Simulation summary

## Ag1 Ge4 Pt3 Y2 (space group P4̄m2)
r²SCAN results
remark: metallic, and in good metals electrons carry most of the heat
K/G: 4.09
longitudinal sound velocity vL: 4.14 km/s
transverse sound velocity: 1.78 km/s
mean sound velocity vm: 2.01 km/s
T_Debye: 225 K
lower limit of lattice thermal conductivity: 0.61 W/mK

## Ca1 Mg6 Zn6 (space group P6/mmm)
r²SCAN results
remark: metallic, and in good metals electrons carry most of the heat
K/G: 1.55
longitudinal sound velocity vL: 5.07 km/s
transverse sound velocity: 2.99 km/s
mean sound velocity vm: 3.31 km/s
T_Debye: 372 K
lower limit of lattice thermal conductivity: 0.88 W/mK

## orthorhombic LaGaO₃ (space group Pnma)
r²SCAN results
K/G: 2.02
longitudinal sound velocity vL: 6.43 km/s
transverse sound velocity: 3.51 km/s
mean sound velocity vm: 3.92 km/s
T_Debye: 512 K
lower limit of lattice thermal conductivity: 1.4 W/mK

## C11H14N2O5 (space group P21)
r²SCAN+rVV10 results
K/G: 1.72
longitudinal sound velocity vL: 3.70 km/s
transverse sound velocity: 2.12 km/s
mean sound velocity vm: 2.35 km/s
T_Debye: 339 K
lower limit of lattice thermal conductivity: 1.0 W/mK